Computed values

formula; symmetry; functional; result
Ca4In3; R-3m; r2SCAN; "energy above the convex hull 59 meV atom⁻¹; E_coh per atom 2.69 eV atom⁻¹; electronic DOS g(E_F) 0.45 per eV per atom; unenhanced Sommerfeld coefficient γ 7.42 mJ/(mol K²); theoretical density 3.76 g/cm3"
Ca2AuIn; P4/mmm; r2SCAN; "energy above the convex hull 30 meV atom⁻¹; E_coh per atom 3.19 eV atom⁻¹; electronic DOS g(E_F) 0.57 per eV per atom; unenhanced Sommerfeld coefficient γ 5.40 mJ/(mol K²); theoretical density 6.29 g/cm3; energy of formation including the spin-orbit interaction -0.694 eV atom⁻¹"